When orthorhombic BaErCuSe3 (space group Cmcm) is calculated with r²SCAN+rVV10, the rms displacement at 298 K (Cu, a) is 0.127 Å, the rms displacement at 298 K (Cu, b) is 0.117 Å, the rms displacement at 298 K (Cu, c) is 0.114 Å, the rms displacement at 298 K (Se, a) is 0.088 Å, the rms displacement at 298 K (Se, b) is 0.093 Å and the rms displacement at 298 K (Se, c) is 0.091 Å.